{"formula": "CsPuGeSe4", "sg": "P-1", "xc": "r²SCAN+rVV10", "mean atoms-in-molecules (AIM) charge on Cs [e]": 0.82, "mean atoms-in-molecules (AIM) charge on Pu [e]": 1.77, "mean atoms-in-molecules (AIM) charge on Ge [e]": 1.00, "mean atoms-in-molecules (AIM) charge on Se [e]": -0.90}
{"formula": "RhGa3", "sg": "P4_2/mnm", "xc": "DFT (r2SCAN)", "mean atoms-in-molecules (AIM) charge on Rh [e]": -0.99, "mean atoms-in-molecules (AIM) charge on Ga [e]": 0.33}